Simulation summary

| formula | space group | case | method | volume [Å³ per atom] |
|---|---|---|---|---|
| Hf$_2$PdSb$_3$ | P$\bar{4}$m2 | - | r²SCAN | 22.1 |
| YTaN2O | P4mm | at 5 GPa | HSE06 | 13.0 |
| ordered SiSe$_{0.5}$S$_{1.5}$ | P$\bar{3}$m1 | - | r2SCAN+D3(BJ) | 19.0 |
| Co$_3$Pt$_2$Cu | C2/m | -0.75% biaxial strain in the (001) plane | r²SCAN | 12.6 |